Computed values

Formula & Space group & Case & Method & Total magnetic moment per atom [μB/atom] \\
\hline
HfTa$_2$Fe$_3$ & P4/mmm, no. 123 & in the NbTa$_2$Fe$_3$ lattice & OFR2 & 0.32 \\
ordered In$_{0.75}$Al$_{0.25}$P & P$\bar{4}$3m, no. 215 & - & B3LYP & 0.00 \\